Computed values

Calculations on ordered Cs0.5Li0.5CuBr2 (I222, #23) with PBE0 yield a unit cell volume of 542.8 Å³ and a number of atoms in the cell of 16. With DFT (LDA), we obtain for zircon lutetium vanadate a volume of the unit cell of 292.7 Å³ and a number of atoms in the cell of 24. Calculations on SrPd2AuZn2 (Imma) with DFT-r2SCAN yield a cell volume (Z = 4) of 449.8 Å³. With DFT-r2SCAN, we obtain for CuBO2 (I-42d, #122) a unit cell volume (Z = 4) of 128.3 Å³. Calculations on double perovskite Ba2MnWO6 (Fm-3m) with r²SCAN+U yield a unit cell volume (Z = 4) of 556.0 Å³ and a volume per atom of 13.90 Å³. Calculations on SrPtSn (Pnma, #62) with DFT-r2SCAN yield a unit cell volume of 292.7 Å³ and a number of atoms in the cell of 12. With DFT-r2SCAN, we obtain for CaCu2As2 (P4/nmm, #129) a volume of the unit cell (Z = 2) of 176.4 Å³. With PET-MAD-S 1.6 (machine-learned potential), we obtain for SrCaF4 (R-3m) a volume of the unit cell (hexagonal axes) of 535.0 Å³ and a number of formula units Z of 6. With DFT-PBEsol, we obtain for RhIn3 (P42/mnm, #136) a conventional cell volume (16 atoms) of 347.6 Å³. Calculations on Tl2CdVF6 (Fm-3m, #225) with r²SCAN+U yield a cell volume of 634.8 Å³, a number of atoms in the cell of 40 and a volume per atom of 15.87 Å³. Calculations on BaCu2ZrSe4 (Pma2, #28) with HSEsol yield a unit cell volume (Z = 2) of 438.9 Å³. Calculations on TiFe4In (F-43m, #216) with DFT-r2SCAN (remark: doubtful) yield a unit cell volume (Z = 4) of 330.8 Å³. Calculations on LiMgIrSn (F-43m, #216) with DFT-r2SCAN yield a cell volume of 258.9 Å³ and a number of formula units Z of 4. Calculations on Fe3CuPtNi7 (Pmmm, #47) with PET-OMat-S (machine-learned potential) yield a unit cell volume of 139.1 Å³, a number of atoms in the cell of 12 and a volume per atom of 11.60 Å³. With PBE+D3(BJ), we obtain for NaGaSSe (R3m) a volume of the conventional unit cell (hexagonal axes) of 281.9 Å³ and a number of atoms in the cell of 12. Calculations on rhombohedral graphite (C) (R-3m) with DFT (LDA) yield a volume of the conventional unit cell (hexagonal axes, 6 atoms) of 50.19 Å³. With DFT-PBE, we obtain for Cs3KSe6 (Cm, #8) a volume of the unit cell of 777.9 Å³ and a number of formula units Z of 2. Calculations on YCo2B2N (I4/mmm, #139) with DFT-r2SCAN yield a volume of the conventional unit cell of 122.9 Å³, a number of atoms in the cell of 12 and a volume per atom of 10.24 Å³. With DFT-PBEsol, we obtain for RhCo4 (C2/m, #12) a unit cell volume of 111.7 Å³ and a number of formula units Z of 2. With DFT-PBE, we obtain for gold (Fm-3m, #225) a conventional cell volume (4 atoms) of 72.66 Å³ and a volume per atom of 18.16 Å³. Calculations on ZrGe3O8 (P2/m, #10) with DFT (LDA) yield a volume of the conventional unit cell of 120.3 Å³, a number of atoms in the cell of 12 and a volume per atom of 10.02 Å³. Calculations on C3Si5Ge8 (R3m) with PET-OMAD-S (machine-learned potential) yield a unit-cell volume (hexagonal axes, 48 atoms) of 844.4 Å³ and a volume per atom of 17.59 Å³. With DFT-r2SCAN, we obtain for CsCdBiCl6 (P312, #149) a unit cell volume (Z = 1) of 327.8 Å³. With HSE06+D3, we obtain for schafarzikite (FeSb2O4) (remark: D3 may have made this false) a volume of the unit cell of 428.4 Å³ and a number of atoms in the cell of 28.